Calculated properties

We ran r²SCAN+rVV10 on Gd2BiO2(101) on a beryllium sulfide (110) substrate (remark: this method failed a lab check: work of separation) and found that its work of separation is 0.847 J/m².

We ran HSE06 + SOC on n-type conduction in scheelite O4SrW [I41/a, No. 88] and found that its Seebeck coefficient at 300 K (doping 1e+18 per cm³) is -661 μV/K, its Seebeck coefficient at 300 K (doping 1e+19 per cm³) is -463 μV/K, its Seebeck coefficient at 300 K (doping 1e+20 per cm³) is -270 μV/K and its Seebeck coefficient at 300 K (doping 1e+21 per cm³) is -116 μV/K.